Computed values

formula & symmetry & system & functional & result & experimental value \\
\hline
Ga$_{3}$Pd$_{2}$Pr & P6/mmm, #191 & - & DFT (PBEsol) & shear modulus G 56 GPa; Young's modulus 145 GPa & - \\
Li$_{8}$Nb$_{2}$O$_{9}$ & P$\bar{1}$, #2 & - & DFT (r2SCAN) & E$_{hull}$ 0.0 meV atom⁻¹; atomisation energy per atom 5.23 eV/atom; calculated density 3.56 g cm⁻³ & - \\
Cu$_{3}$Ga$_{2}$ & C2/m, #12 & - & DFT (r2SCAN) & CIE 1976 lightness 87; a* coordinate in CIELAB color space 0.00; b* coordinate in CIELAB colour space 2; colour coordinate C* (CIELAB) 2 & - \\
CoMnPrSi$_{2}$ & I$\bar{4}$m2, #119 & (001) surface plane & DFT (r2SCAN) & surface energy per unit area 1.65 J/m^2 & - \\
Co & P4132 & -1.5% biaxial strain in the (110) plane & hybrid DFT (HSE06) & net magnetic moment μ 1.90 μB/atom & unstrained Co (P63/mmc): saturation moment per atom 1.751 μB \\
zincite (OZn) & - & sulfur dopant on an oxygen site next to a magnesium dopant on a zinc site (S$_{\mathrm{O}}$–Mg$_{\mathrm{Zn}}$) & PBE0 & binding energy ((Mg$_{\mathrm{Zn}}$–S$_{\mathrm{O}}$)$^{×}$ formed from Mg$_{\mathrm{Zn}}^{×}$ + S$_{\mathrm{O}}^{×}$, energy released on pairing) -0.30 eV & - \\
O$_{10}$P$_{2}$Sn$_{2}$Zn & Fdd2, #43 & - & DFT (r2SCAN) & number of electrons in occupied 3p states per P atom 1.1; band center ε_3p − E$_{VBM}$ of occupied P states -4.95 eV; number of electrons in occupied 2p states per O atom 5.1; band center ε_2p − E$_{VBM}$ of occupied O states -2.55 eV & - \\
BaCu$_{3}$O$_{4}$ & Cmmm, #65 & - & DFT (PBEsol) & density of states N(E) averaged over approximately E$_{F}$ ± 0.4 eV 0.328 states/eV per atom; spin polarization near the Fermi level 4.50 %; largest local magnetic moment (spin contribution) 0.207 μ_B & - \\